formula; symmetry; functional; shear modulus [GPa]; Young's modulus [GPa]
BaAu2(AsO4)2; P-1; r2SCAN; 19; 50